Q: What does GGA-PBE give for CuReO4 (copper(I) perrhenate) (I-4, No. 82)?
A: The volume of the unit cell is 312.6 Å³, the number of formula units Z is 2 and the volume per atom is 26.05 Å³.

Task: estimate the r²SCAN result for Cs3LaOBr4 (Cmmm, No. 65).
Answer: unit cell volume 2645 Å³, number of formula units Z 8 and volume per atom 36.73 Å³